Q: What does r2SCAN+rVV10 give for AcPSe [I4mm]?
A: The conduction-band effective mass parallel to the ab plane is 0.42 m_0 and the electron effective mass along the c axis is 10 m_0.

Task: estimate the MACE-MPA-0 (machine-learned potential) result for rhombohedral IrNi3Si5V3 [R3m, #160].
Answer: C44 40.96 GPa, ν_VRH 0.378, polycrystalline P-wave velocity 5.289 km/s, transverse acoustic velocity vT in polycrystalline form 2.340 km/s and θD from elastic constants 324.9 K

Q: What does derived from diffusion Monte Carlo on cohesion (with LDA's fixed nodes) and from the RPA on formation and cohesion (on r2SCAN's orbitals) give for calcite-type strontium carbonate?
A: The cohesive energy missed by the RPA is 0.34 eV per atom.

Task: estimate the DFT (r2SCAN) result for monoclinic S7Sc2Y3 [Cm, #8].
Answer: plasma frequency 2.09 eV, root-mean-square Fermi velocity 5.31 ×10⁵ m/s, ρ·λ 61.5 ×10⁻¹⁶ Ω m², smallest principal plasma frequency 0.79 eV, maximum plasma energy ħω_p 3.23 eV and resistivity × MFP along the best axis 26.7 ×10⁻¹⁶ Ω m²

Q: What does hybrid DFT (HSE06) give for a (110)-oriented double perovskite Ba2MoO6Zn surface (terminated by 2 O, with Ba2ZnMoO2 beneath, from the bulk band edges)?
A: The surface electron affinity is 3.35 eV.

Q: What does hybrid DFT (HSE06) give for a (110)-oriented tetragonal Fe5ScTa4 surface [P4/mmm, #123] (8.6 Å thick layer) (remark: doubtful: it includes the strain energy of another functional's geometry)?
A: The surface formation energy is 2.41 J m⁻².

Q: What does DFT (r2SCAN) give for a (10-12)-oriented trigonal Ir3Si2 surface [P-3m1, #164]?
A: The surface formation energy is 2.28 J m⁻².

Q: What does DFT (r2SCAN) give for tetragonal La2Ni2Sr [P4/mbm, #127]?
A: The magnitude of the La quadrupole coupling constant is 48.6 MHz, the highest-frequency La NQR line is 10.4 MHz, the EFG Vzz (Ni) is -4.75 ×10²¹ V/m², the EFG asymmetry (Ni) is 0.10, the magnitude of the Ni quadrupole coupling constant is 18.6 MHz and the highest-frequency Ni NQR line is 9.33 MHz.

Q: What does DFT (r2SCAN) give for triclinic NbO6TaZn [P1, #1]?
A: The enthalpy of formation is -2.64 eV per atom.

Q: What does a dielectric-dependent hybrid + spin-orbit coupling give for the junction between β-AlIn0.25Ga0.75O3 and β-(Al0.625Ga0.375)2O3 on a (−201) β-AlIn0.25Ga0.75O3 substrate (remark: this method failed a lab check: barrier for holes)?
A: The band offset VBM(β-AlIn0.25Ga0.75O3) − VBM(β-(Al0.625Ga0.375)2O3) is 0.259 eV.

Q: What does DFT (r2SCAN) give for NiAuIn2 [Imm2]?
A: The enthalpy of formation is -0.16 eV per atom.

Q: What does hybrid DFT (HSE06) give for trigonal MoNiNpO6 [P-31c, #163]?
A: The largest absolute integrated magnetization in any Ni atomic sphere is 1.67 μB, the largest absolute integrated magnetization in any Np atomic sphere is 1.37 μB, the largest absolute integrated magnetization in any Mo atomic sphere is 1.00 μB and the largest absolute integrated magnetization in any O atomic sphere is 0.11 μB.

Q: What does r2SCAN+rVV10 give for trigonal Cs3H6KTl2 [P-3m1, #164]?
A: The bulk modulus B0 is 15 GPa.

Task: estimate the DFT (r2SCAN) result for rhombohedral Cu3InY4 [R-3m, #166].
Answer: ε″ (interband, 3 eV) 11 and ε″ (interband, 5 eV) 7.2

Task: estimate the DFT (r2SCAN) result for a (111)-oriented tetragonal AgGa6Sr surface [P4/mmm, #123].
Answer: work function 3.89 eV

Q: What does r2SCAN+rVV10 shifted to the HSE06 gap give for MnSbS2Br [C2/m]?
A: The computed energy difference ΔE (absorption onset minus band gap) is 0.45 eV, the threshold energy for direct absorption of 10 per micrometer is 3.01 eV, the absorption coefficient at 589 nm from direct transitions is 0.00 per μm and the theoretical maximum power conversion efficiency of a 0.5 μm thick solar cell from direct absorption is 7.9 %.

Task: estimate the r2SCAN+U result for orthorhombic GeLaMnO5 [Pbam, #55].
Answer: magnetization M 0.00 μ_B/atom

Q: What does r2SCAN+rVV10 give for monoclinic Cl2I2In2Pb [C2/m, #12]?
A: The average electron effective mass is 0.62 m_0.

Task: estimate the r2SCAN+U shifted to the HSE06 gap result for orthorhombic Fe3O12P3Sr [Imma, #74].
Answer: computed energy difference ΔE (absorption onset minus band gap) 0.93 eV, threshold energy for direct absorption of 10 per micrometer 2.79 eV, absorption coefficient at 589 nm from direct transitions 0.00 per μm and theoretical maximum power conversion efficiency of a 0.5 μm thick solar cell from direct absorption 10.2 %

Q: What does r2SCAN+rVV10 give for monoclinic CaGe3Se4 [Pm, #6]?
A: The n-type DOS effective mass is 1.4 m_0, the effective DOS Nc (T = 300 K) is 4.1e+19 per cm³, the energy separation between the two lowest conduction bands is 0.06 eV, the effective hole mass is 0.21 m_0, the hole DOS mass mdh is 0.20 m_0 and the effective valence band density of states (300 K) is 2.2e+18 per cm³.

Task: estimate the MACE-MPA-0 (machine-learned potential) result for triclinic CuLu3O6 [P-1, #2] (under uniaxial strain of +3% in the [100] direction, other dimensions fixed) (remark: without LO-TO splitting).
Answer: highest Γ-point phonon frequency 589 cm^-1

Q: What does r2SCAN+rVV10 give for Ba6Ge2Br3Cl [C2/m]?
A: The plasma frequency is 0.46 eV, the root-mean-square Fermi velocity is 1.51 ×10⁵ m/s, the ρ·λ is 410 ×10⁻¹⁶ Ω m², the smallest principal plasma frequency is 0.11 eV, the maximum plasma energy ħω_p is 0.63 eV and the resistivity × MFP along the best axis is 211 ×10⁻¹⁶ Ω m².

Q: What does DFT-PBEsol give for zinc orthosilicate-V [Imma, #74]?
A: The computed smallest direct gap is 2.354 eV.
In the lab, Zn2SiO4 (willemite, R-3) shows a band gap of 5.4 eV.

Q: What does r2SCAN+U shifted to the HSE06 gap give for tetragonal FeMoO6Ta [P42nm, #102]?
A: The computed energy difference ΔE (absorption onset minus band gap) is 0.81 eV, the threshold energy for direct absorption of 10 per micrometer is 2.68 eV, the absorption coefficient at 589 nm from direct transitions is 0.18 per μm and the theoretical maximum power conversion efficiency of a 0.5 μm thick solar cell from direct absorption is 15.3 %.

Q: What does DFT-PBEsol give for tetragonal Hf4Si4TaW3 [I-42m, #121]?
A: The enthalpy of formation is -0.60 eV per atom.

Q: What does r2SCAN+rVV10 give for C4H7K3O12P2 [P-1]?
A: The shear modulus is 7.9 GPa, the tensile modulus is 21.0 GPa, the Poisson ratio is 0.33, the mass per unit volume is 2.12 g/cm³, the bulk modulus is 18.3 GPa and the universal anisotropy index A^U is 5.6.

Task: estimate the optB86b-vdW result for alpha-copper indium selenide.
Answer: bulk modulus B0 58 GPa
When it is measured, the bulk modulus is 53.6 GPa (chalcopyrite).

Q: What does DFT (r2SCAN) give for monoclinic Ba2InPd6Sn [C2/m, #12]?
A: The Fermi-level DOS projected onto Ba 5d orbitals (per eV per Ba atom) is 0.22, the Fermi-level DOS projected onto Pd 4d orbitals (per eV per Pd atom) is 0.18, the Fermi-level DOS projected onto In 5s orbitals (per eV per In atom) is 0.051, the Fermi-level DOS projected onto In 5p orbitals (per eV per In atom) is 0.45, the Fermi-level DOS projected onto Sn 5s orbitals (per eV per Sn atom) is 0.041 and the Fermi-level DOS projected onto Sn 5p orbitals (per eV per Sn atom) is 0.64.

Q: What does HSE06+D3 give for monoclinic hafnium trisulphide [P21/m, #11] (applied [100]–[010] shear of +5.4%)?
A: The mean nearest-neighbour (NN) spacing is 2.312 angstrom, the minimum first-shell distance around S is 2.056 angstrom and the longest center-to-vertex distance in the S coordination polyhedron is 2.697 angstrom.

Q: What does DFT (r2SCAN) give for hexagonal Ge6MgNi6 [P6/mmm, #191]?
A: The shear modulus is 59.0 GPa, the tensile modulus is 156 GPa, the Poisson ratio is 0.33, the mass per unit volume is 7.86 g/cm³, the bulk modulus is 148 GPa and the universal anisotropy index A^U is 0.52.

Task: estimate the r2SCAN shifted to the HSE06 gap result for AmI3O9 [P21/c].
Answer: static refractive index n(0) 1.94, ε∞ 3.78, real part of the complex refractive index at 589 nm 1.98, long-wavelength Δn 0.087, birefringence Δn at 589 nm 0.094 and V-number 37

Q: What does DFT (r2SCAN) give for Y6CrGe [Amm2]?
A: The largest local moment is 3.93 μB, the μ_0M_s is 0.00 T, the spin polarization ratio at the Fermi energy (absolute value) is 0.00 % and the energy by which FM order is favored over the best competing order is -87 meV per magnetic atom.